Computed values

Crystal	Space group	System	Theory	Remark	Result
Sb₂AsS₂	No. 12	2D slab, 3L	rVV10	-	surface ionization energy 4.47 eV
Ca-Zn-Al compound Ca₃Zn₈Al	No. 160	-	r²SCAN	-	reflectance (450 nm) 80 %; reflectance (550 nm) 80 %; reflectance (633 nm) 77 %; reflectance (650 nm) 76 %
ordered AuBr₀.₅I₀.₅	No. 101	2D slab, 2L	r2SCAN+D3(BJ)	doubtful	surface electron affinity 2.97 eV
Cd4TeSeS2	I-42m	Te vacancy, in the growth that favours it most	r2SCAN+rVV10 with HSE06 band edges	further charges may be stable	formation energy with Fermi level in mid gap 1.34 eV
LaRu2Al2B	P4/mmm	-	r²SCAN	-	elastic constant (C11) 338 GPa; elastic constant (C12) 89.8 GPa; elastic constant (C13) 51.4 GPa; elastic constant (C33) 223 GPa; elastic constant (C44) 79.2 GPa; elastic constant (C66) 112 GPa
hafnium nickel rhodium arsenide (Hf₃Ni₂Rh₂As₄)	No. 6	-	r²SCAN	-	elastic constant (C44) 74.2 GPa; elastic constant (C55) 61.7 GPa; elastic constant (C66) 73.5 GPa; elastic constant (C15) -13.2 GPa; elastic constant (C25) -1.6 GPa; elastic constant (C35) -15.8 GPa
cubic Cs₂SnBr₆	-	-	r²SCAN	-	formation energy -1.45 eV per atom
barium scandium titanium sulfide (Ba₂ScTiS₆)	No. 166	-	r²SCAN	-	field gradient Vzz (Ti) -0.85 ×10²¹ V/m²; field gradient's asymmetry (Ti) 0.00; quadrupole coupling size (Ti) 5.06 MHz; highest NQR line (Ti) 1.08 MHz
Ba2IrCuAl4	Amm2	-	PET-MAD-S 1.6 (machine-learned potential)	-	formation energy -0.50 eV per atom
SrLaAg4	Immm	-	r²SCAN	-	formation energy -0.27 eV per atom
manganese cobalt arsenide (MnCo₃As₄)	No. 10	-	r²SCAN	-	states at the Fermi level per eV per atom of its element (Mn 3d) 0.31; states at the Fermi level per eV per atom of its element (Co 3d) 0.53; states at the Fermi level per eV per atom of its element (As 4s) 0.043; states at the Fermi level per eV per atom of its element (As 4p) 0.25
Rh-Pt-Cu compound RhPt₄Cu₃	No. 139	-	r²SCAN	-	electrons per atom (filled shells, Rh 4d) 8.3; band centre from the Fermi level (filled shells, Rh 4d) -2.71 eV; electrons per atom (filled shells, Pt 5d) 9.0; band centre from the Fermi level (filled shells, Pt 5d) -3.38 eV; electrons per atom (filled shells, Cu 3d) 9.7; band centre from the Fermi level (filled shells, Cu 3d) -2.37 eV
melt-quenched amorphous Ga₄₀O₆₀	-	Ti atom occupying a Ga site (Ti_Ga), mean value for the sites sampled	HSE	this method failed its lab check; a learned potential made the glass; only 1 of 6 sites gave a value	transition level above valence band (0/-1) 4.94 eV; transition level below conduction band (0/-1) -1.08 eV
Ba5Al6	P-6m2	-	r²SCAN	-	log moment slope with log volume 1.23; hydrostatic bulk modulus 28.8 GPa
Hf2RhGa2	P4/mbm	-	r²SCAN	-	field gradient Vzz (Ga) 2.44 ×10²¹ V/m²; field gradient's asymmetry (Ga) 0.50; quadrupole coupling size (Ga) 10.1 MHz; highest NQR line (Ga) 5.26 MHz
K2NiF4-type Rb₂MgF₄	-	-	r2SCAN shifted to the HSE06 gap	-	onset of direct absorption at 1 per μm 8.76 eV; calculated onset above band gap 0.16 eV; onset of direct absorption at 10 per μm 9.47 eV; direct absorption at 589 nm 0.00 per μm; efficiency of an ideal solar cell 0.5 μm thick by direct absorption 0.0 %